r²SCAN run on Gd2Ti2O7 pyrochlore finished: total magnetic moment per formula unit = 0.00 μB
r²SCAN+D3 run on CeVO4 [I41/amd] finished: magnetic moment per formula unit = 1.00 μB
r²SCAN run on FeRuP [Pnma] finished: magnetic moment per formula unit = 0.00 μB
r²SCAN+SOC run on cubic perovskite BaCrO3 [Pm-3m] (remark: not the ground state) finished: total magnetic moment = 2.00 μB per formula unit